N12-SX run on trigonal SrMg2P2 in P-3m1 finished: cell volume = 113.7 Å³, number of atoms in the cell = 5